First-principles data

Sn$_2$Y (Cmcm, no. 63) by DFT (r2SCAN) => C$_p$(300 K) 75.3 J/(mol K), specific heat c at T = 300 K 0.231 J/g·K, electronic contribution to the heat capacity 0.9 J/(mol K)
Se-Ge-Sb glass (38 at.% Ge and 23 at.% Sb, balance Se) by r²SCAN+rVV10 (remark: a learned potential made the glass) => S$_{vib}$(300 K) 4.96 k_B per atom, phonon zero-point energy 25.5 meV per atom
ordered Si$_{0.5}$Ge$_{0.5}$ (P$\bar{3}$m1, no. 164) by PET-OMAD-S (machine-learned potential) => 298.15 K entropy 26.60 J/(mol K)
bixbyite-type Pr$_2$O$_3$ by DFT (r2SCAN) => C$_V$ at 50 K 19.5 J/(mol K), C$_V$ at 100 K 49.5 J/(mol K), C$_V$ at 200 K 88.5 J/(mol K), C$_V$ at 298 K 105.0 J/(mol K), C$_V$ at 600 K 119.0 J/(mol K), C$_V$ at 1000 K 122.5 J/(mol K) [experimental value: Pr2O3 (phase not stated): heat capacity = 117.4 J/(mol K) (298 K)]
CrCo2 (Cmcm) by DFT (r2SCAN) => E$_{hull}$ 242 meV per atom, E$_{coh}$ 4.07 eV/atom, density of states at the Fermi level 0.66 per eV per atom, bare electronic specific heat coefficient γ 4.68 mJ/(mol K²), density 8.50 g/cc
BeAs$_2$ (P2$_1$/c, no. 14) by DFT (r2SCAN) => 50 K vibrational entropy 5.7 J/(mol K), 100 K vibrational entropy 20.7 J/(mol K), 200 K vibrational entropy 49.5 J/(mol K), 298 K vibrational entropy 72.3 J/(mol K), 600 K vibrational entropy 119.4 J/(mol K), 1000 K vibrational entropy 156.3 J/(mol K)
Ti$_2$CaO$_4$ (Cmcm, no. 63) by PBEsol+DMFT => Sommerfeld coefficient γ 10.549 mJ/(mol K²)
ordered Mg$_{0.5}$Cd$_{0.5}$Te$_{0.5}$Se$_{0.5}$ (R3m, no. 160) by r²SCAN+rVV10 => C$_V$ at 50 K 20.0 J/(mol K), C$_V$ at 100 K 35.0 J/(mol K), C$_V$ at 200 K 45.0 J/(mol K), C$_V$ at 298 K 47.6 J/(mol K), C$_V$ at 600 K 49.2 J/(mol K), C$_V$ at 1000 K 49.6 J/(mol K)
NiCo$_2$La$_6$ (P$\bar{3}$1m, no. 162) by PBEsol+DMFT => Sommerfeld coefficient γ 17.649 mJ/(mol K²)
Ga$_3$Pd$_4$MgLa$_2$ (P$\bar{4}$m2, no. 115) by DFT (r2SCAN) => E$_{hull}$ 22 meV per atom, E$_{coh}$ 4.27 eV/atom, density of states at the Fermi level 0.63 per eV per atom, bare electronic specific heat coefficient γ 14.8 mJ/(mol K²), density 7.78 g/cc
Zr$_3$Sc$_2$C$_4$ (C2/m, no. 12) by DFT (r2SCAN) => E$_{hull}$ 16 meV per atom, E$_{coh}$ 7.02 eV/atom, density of states at the Fermi level 0.27 per eV per atom, bare electronic specific heat coefficient γ 5.67 mJ/(mol K²), density 5.21 g/cc
PbI$_2$O$_6$ (Pbcn, no. 60) by r²SCAN+rVV10 => 50 K vibrational entropy 30.6 J/(mol K), 100 K vibrational entropy 81.9 J/(mol K), 200 K vibrational entropy 168.3 J/(mol K), 298 K vibrational entropy 234.9 J/(mol K), 600 K vibrational entropy 371.7 J/(mol K), 1000 K vibrational entropy 481.5 J/(mol K) [experimental value: PbI2O6 (phase not stated): standard entropy = 323 J/(mol K)]